Computed values

C₃Si₇ (Imm2)
functional: DFT (PBE)
unit cell volume: 274.7 Å³
number of atoms in the cell: 20

Tm₃Os intermetallic (Pnma)
functional: r2SCAN+rVV10
unit cell volume: 396.2 Å³
number of formula units Z: 4

CsNaI₂ (cesium sodium iodide) (P3̄m1)
functional: r2SCAN meta-GGA
conventional cell volume: 179.2 Å³
number of formula units Z: 1

Ni₂Co₂₁B₆ (nickel cobalt boride) (Fm3̄m)
functional: DFT (PBE)
volume of the unit cell: 1128 Å³
number of formula units Z: 4

La3Ni2Cu9 (Immm)
functional: r2SCAN meta-GGA
unit cell volume: 461.7 Å³
number of formula units Z: 2

Li₂PaI₆ (lithium protactinium iodide) (P3̄1c)
functional: r2SCAN+rVV10
unit cell volume (Z = 2): 652.7 Å³

AgZnGaSe₃ (silver zinc gallium selenide) (P1)
functional: BEEF-vdW
cell volume V (6 atoms): 154.2 Å³

Ca₂BiSb₂ (calcium bismuth antimonide) (Immm)
functional: r2SCAN+SOC
volume of the conventional unit cell: 305.5 Å³
number of formula units Z: 2